Simulation summary

Calculations on calcite-type GaBO3 (with the lattice vectors of IrBO3) with hybrid DFT (HSE06) yield a mean NN distance of 1.520 Å and an average distance from the Ga site to its 6 nearest neighbors of 2.049 Å.
With DFT-PBEsol, we obtain for a (101) film of CaLa2O2 (about 12 Å thick (on the ordered crystal's own axes), with Nd for the outermost La) a mean NN distance of 2.580 Å, a thickness d from the bottommost to the topmost atom of 10.23 Å and a substituent–host nearest-neighbor distance in the film of 2.228 Å.
Calculations on triclinic Cd4Hf3SnO12 in P-1 (under uniaxial strain of +3% in the [001] direction, other dimensions fixed) with DFT (r2SCAN) yield a mean NN distance of 2.127 Å, a minimum first-shell coordination distance d_min of O of 2.066 Å and a longest O bond length in the first coordination shell of 2.422 Å.
With DFT-PBEsol, we obtain for the (10-10) face of hexagonal Ru3Co in P6_3/mmc (t_film = 4.6 Å) a mean NN distance of 2.498 Å, a geometric slab thickness excluding atomic radii of 2.786 Å and a min. internuclear distance of 2.492 Å.